DFT results

As2TeSe2 (#12) by a photovoltaic cell's simulation (drift-diffusion, with HSE06's gap and AMSET on r2SCAN's bands) → cell efficiency in sunlight 7.72 %, fill factor in sunlight 62 %, short-circuit current per watt in sunlight 380 mA/W, open-circuit voltage in sunlight 0.33 V